orthorhombic TlAgThSe3 (Cmcm, #63)
functional: r2SCAN+rVV10
mass-specific isochoric heat capacity at 298 K: 0.187 J/g·K

BaDyCuTe3 (Cmcm)
functional: r2SCAN+rVV10
mass-specific isochoric heat capacity at 298 K: 0.196 J/g·K